First-principles data

- bromellite (beryllium oxide), carriers: electrons: full matrix elements in PBEsol, on HSE06's bands μn computed using full matrix elements 450 cm²/(V s)